DFT results

| compound | symmetry | system | method | remark | result |
|---|---|---|---|---|---|
| CaAu₁₀In | #47 | - | DFT (r2SCAN) | - | unscreened plasma energy of free electrons 4.74 eV; least unscreened plasma energy over polarisations 3.88 eV; plasmonic quality −ε1/ε2 at 633 nm 0.69; sunlight absorbed by an opaque piece 32 %; daylight through a 10 nm film 35 %; width of hyperbolic range 0.00 eV |
| Yb₂RhOsO₆ | #12 | - | DFT (r2SCAN) | - | states at the Fermi level per eV per atom of its element (Yb 5d) 0.043; states at the Fermi level per eV per atom of its element (Yb 4f) 3.55; states at the Fermi level per eV per atom of its element (Rh 4d) 0.25; states at the Fermi level per eV per atom of its element (Os 5d) 0.86; states at the Fermi level per eV per atom of its element (O 2p) 0.095 |
| Y4Au3Li | P4/mmm | -2.4% biaxial strain in the (001) plane | DFT (LDA) | - | density of states within about 0.2 eV of the Fermi level 0.733 states/eV per atom; energy relative to the unstrained cell 9.361 meV/atom; mean in-plane stress, positive in tension -2.711 GPa |
| L10 FePt | - | La at infinite dilution | DFT (r2SCAN) | it replaces Fe; with a chemical potential of -0.43 eV for the replaced atom | heat of solution from its element 0.44 eV |